Computed values

Within PBEsol+DMFT, Co2AlSi (space group Fm-3m) (+1.6% biaxial strain in the (110) plane, other dimensions held) is found to have an electronic heat capacity coefficient γ of 23.132 mJ/(mol K²).
Within r2SCAN+rVV10, BaSiS₃ (space group #15) is found to have an isochoric heat capacity (50 K) of 36.5 J/(mol K), an isochoric heat capacity (100 K) of 67.5 J/(mol K), an isochoric heat capacity (200 K) of 96.0 J/(mol K), an isochoric heat capacity (298 K) of 108.5 J/(mol K), an isochoric heat capacity (600 K) of 120.0 J/(mol K) and an isochoric heat capacity (1000 K) of 123.0 J/(mol K).
Within PBEsol+DMFT, NaBa₂RuO₆ (space group #225) is found to have an electronic heat capacity coefficient γ of 23.21 mJ/(mol K²).
Within r²SCAN, CdBiP (space group #24) is found to have a lowest optical phonon at the zone centre (negative if imaginary) of 38.20 cm⁻¹, a mean linear thermal expansion coefficient at 300 K of 8.917 10⁻⁶/K, a mean Grüneisen parameter at 300 K of 0.653, a heat capacity at constant pressure at 300 K of 71.28 J/(mol K) and an entropy at 298.15 K of 126.72 J/(mol K).
Within r2SCAN+rVV10, SrAu₂Bi₃ (space group #12) is found to have an energy above hull of 75 meV/atom, a cohesive energy of 3.22 eV/atom, a states at Fermi level of 0.57 per eV per atom, an unenhanced Sommerfeld coefficient of 8.10 mJ/(mol K²), a density of 10.98 g/cm³ and a formation energy with spin-orbit coupling of -0.348 eV/atom.
IrZnGa2 (space group Cmcm) was studied in r²SCAN, where its energy above hull equals 96 meV/atom, its cohesive energy equals 3.91 eV/atom, its states at Fermi level equals 0.35 per eV per atom, its unenhanced Sommerfeld coefficient equals 3.28 mJ/(mol K²), its density equals 10.91 g/cm³ and its formation energy with spin-orbit coupling equals -0.326 eV/atom.
Within r²SCAN, BaRhZnIn (space group #160) is found to have an energy above hull of 88 meV/atom, a cohesive energy of 3.26 eV/atom, a states at Fermi level of 0.83 per eV per atom, an unenhanced Sommerfeld coefficient of 7.84 mJ/(mol K²) and a density of 6.66 g/cm³.
V₃CdN₂ (space group #194) was studied in PBEsol+DMFT, where its electronic heat capacity coefficient γ equals 11.784 mJ/(mol K²).